Calculated properties

* YCu5O4 [P2/c]: r2SCAN magnetic moment 0.00 μB/atom
* FeZrTaO$_{6}$ [#102]: r2SCAN+U magnetic moment 0.00 μB/atom
* V$_{3}$FeRu$_{2}$ [#123]: r2SCAN magnetic moment 0.11 μB/atom
* KFeSe3 [R-3m]: HSE06 magnetic moment 0.02 μB/atom
* L10 MnPd [P4/mmm], +0.5% biaxial strain in the (001) plane: PBEsol magnetic moment 0.00 μB/atom
* MgSnCoF6 [P312], (11-20) surface, 5.3 Å film: r2SCAN+rVV10 magnetic moment 0.33 μB/atom
* TaNbRuCo$_{3}$ [#160], (11$\bar{2}$0) biaxial strain, ε$_{∥}$ = +2.4%, ε$_{⊥}$ = 0: PBEsol (remark: doubtful) magnetic moment 0.20 μB/atom
* Cs$_{3}$KRe$_{2}$N$_{6}$ [#12]: r2SCAN magnetic moment 0.00 μB/atom